{"formula": "tetragonal Mg14ZnCoO16", "sg": "P4/mmm, tetragonal", "case": "T/K = 300", "xc": "r2SCAN+U", "phonon frequency below which 50% of the heat is carried for a grain size of 100 nm [cm⁻¹]": 220, "phonon frequency below which 90% of the heat is carried for a grain size of 100 nm [cm⁻¹]": 429}
{"formula": "monoclinic Pb2CdTeO6", "sg": "C2/c, monoclinic", "case": "T/K = 300", "xc": "r²SCAN", "phonon frequency below which 50% of the heat is carried for a grain size of 100 nm [cm⁻¹]": 42, "phonon frequency below which 90% of the heat is carried for a grain size of 100 nm [cm⁻¹]": 354}
{"formula": "triclinic SbOF3", "sg": "P-1, triclinic", "case": "T/K = 300", "xc": "r2SCAN+rVV10", "phonon frequency below which 50% of the heat is carried for a grain size of 100 nm [cm⁻¹]": 36, "phonon frequency below which 90% of the heat is carried for a grain size of 100 nm [cm⁻¹]": 220}